Calculated properties

With r2SCAN, we obtain for NaHgPO4 in Cmcm, No. 63 (300 K) a volumetric heat capacity at constant volume of 2.36 MJ/(m³ K).

With r2SCAN, we obtain for K2Mg(CO3)2 (potassium magnesium carbonate) in R-3m, No. 166 (300 K) a volumetric heat capacity at constant volume of 2.30 MJ/(m³ K).

Calculations on Be2(BO3)F in R-3c, No. 167 (600 K) with r2SCAN yield a volumetric heat capacity at constant volume of 3.30 MJ/(m³ K).

Calculations on NaBS2O8 in P2/c, No. 13 (300 K) with r2SCAN yield a volumetric heat capacity at constant volume of 1.94 MJ/(m³ K).

Calculations on LiHSeO3 in P212121 (at 300 K) with r2SCAN yield a volumetric heat capacity at constant volume of 2.18 MJ/(m³ K).

Calculations on SrSO4 (strontium sulfate) in P21/c, No. 14 (300 K) with r2SCAN yield a volumetric heat capacity at constant volume of 2.09 MJ/(m³ K).

With r2SCAN, we obtain for Ca4(CN2)N2 in Pnma, No. 62 (300 K) a volumetric heat capacity at constant volume of 2.07 MJ/(m³ K).

With r2SCAN, we obtain for CsK2Sc(PO4)2 in P-3m1, No. 164 (300 K) a volumetric heat capacity at constant volume of 2.03 MJ/(m³ K).